BaSrNI [R-3m] by r2SCAN+rVV10 -> ρ 5.27 g/cc, formation energy with respect to competing phases 7 meV per atom, cohesive energy per atom 3.93 eV atom⁻¹
Sr₂P₂S₆ [#14] by r2SCAN meta-GGA -> heat of formation -1.33 eV atom⁻¹